Computed values

Task: estimate the PBEsol+DMFT result for the (001) face of tetragonal Pd₂Ni in I4/mmm (5.4 Å film).
Answer: coefficient of the T-linear term in the electronic heat capacity 42.66 mJ/(mol K²)

Task: estimate the PBEsol+DMFT result for cubic TiFe₄In in F4̄3m (+2.4% biaxial strain in the (111) plane, other dimensions held).
Answer: coefficient of the T-linear term in the electronic heat capacity 76.92 mJ/(mol K²)

Task: estimate the PBEsol+DMFT result for orthorhombic Rh₆Cu₃SnSi₂ in Immm.
Answer: coefficient of the T-linear term in the electronic heat capacity 12.41 mJ/(mol K²)

Q: What does PBEsol+DMFT give for the (001) face of orthorhombic NbPtAu in Cmcm (4.6 Å film)?
A: The coefficient of the T-linear term in the electronic heat capacity is 7.296 mJ/(mol K²).

Task: estimate the PBEsol+DMFT result for the (001) face of tetragonal TiVGe in I4/mmm (6.9 Å film).
Answer: coefficient of the T-linear term in the electronic heat capacity 8.319 mJ/(mol K²)

Q: What does PBEsol+DMFT give for VNbWRu3 in P4mm?
A: The coefficient of the T-linear term in the electronic heat capacity is 15.540 mJ/(mol K²).

Task: estimate the PBEsol+DMFT result for the (100) face of monoclinic CaNi₃Sb₂ in C2/m (7.1 Å film).
Answer: coefficient of the T-linear term in the electronic heat capacity 17.880 mJ/(mol K²)

Q: What does PBEsol+DMFT give for trigonal VSiGe in P3₂12?
A: The coefficient of the T-linear term in the electronic heat capacity is 7.014 mJ/(mol K²).

Task: estimate the PBEsol+DMFT result for tetragonal RuAgO₄ in I4̄.
Answer: coefficient of the T-linear term in the electronic heat capacity 23.202 mJ/(mol K²)

Task: estimate the PBEsol+DMFT result for a (001) thin film of CrIr₂ (about 8 Å thick ({0001} on the underlying hexagonal axes)).
Answer: coefficient of the T-linear term in the electronic heat capacity 12.828 mJ/(mol K²)

Task: estimate the PBEsol+DMFT result for tetragonal CaZr₂Co₂ in I4/mmm.
Answer: coefficient of the T-linear term in the electronic heat capacity 10.525 mJ/(mol K²)

Task: estimate the PBEsol+DMFT result for a nanosheet of tetragonal Nb₂Se in P4/nmm (1 layer).
Answer: coefficient of the T-linear term in the electronic heat capacity 5.415 mJ/(mol K²)

Q: What does PBEsol+DMFT give for orthorhombic CrB₄ in Immm?
A: The coefficient of the T-linear term in the electronic heat capacity is 1.285 mJ/(mol K²).

Task: estimate the PBEsol+DMFT result for Mn3B2 in P4/mbm (at 6 GPa).
Answer: coefficient of the T-linear term in the electronic heat capacity 38.015 mJ/(mol K²)

Q: What does PBEsol+DMFT give for Co3PtSi4 in R3?
A: The coefficient of the T-linear term in the electronic heat capacity is 10.904 mJ/(mol K²).

Q: What does PBEsol+DMFT give for trigonal Co₂Ga₂Ge in P3̄m1 (-1% biaxial strain in the (0001) plane)?
A: The coefficient of the T-linear term in the electronic heat capacity is 9.230 mJ/(mol K²).

Task: estimate the PBEsol+DMFT result for rhombohedral Cd₂RhAl₃ in R3̄m (at 10 GPa).
Answer: coefficient of the T-linear term in the electronic heat capacity 4.686 mJ/(mol K²)

Task: estimate the PBEsol+DMFT result for trigonal Sn₂VMo₂Te₁₀ in P3̄m1.
Answer: coefficient of the T-linear term in the electronic heat capacity 57.32 mJ/(mol K²)

Q: What does PBEsol+DMFT give for Y4HfTiIr2Si4 in I-42m?
A: The coefficient of the T-linear term in the electronic heat capacity is 40.18 mJ/(mol K²).

Q: What does PBEsol+DMFT give for NiTeSe4 in P-1?
A: The coefficient of the T-linear term in the electronic heat capacity is 11.202 mJ/(mol K²).

Task: estimate the PBEsol+DMFT result for cubic VW in Fd3̄m.
Answer: coefficient of the T-linear term in the electronic heat capacity 5.722 mJ/(mol K²)

Q: What does PBEsol+DMFT give for orthorhombic MoRu in Pmma (on the lattice of MoPt)?
A: The coefficient of the T-linear term in the electronic heat capacity is 7.854 mJ/(mol K²).

Q: What does PBEsol+DMFT give for orthorhombic ZrV₂C₂ in Immm?
A: The coefficient of the T-linear term in the electronic heat capacity is 4.765 mJ/(mol K²).

Task: estimate the PBEsol+DMFT result for tetragonal TiTa₄W₅ in P4/mmm.
Answer: coefficient of the T-linear term in the electronic heat capacity 22.07 mJ/(mol K²)